{"compound": "MnRe3Au4Ga8", "space_group": "Fmm2", "method": "PBEsol", "avg. distance from Re to its 12 NNs [Å]": 2.736}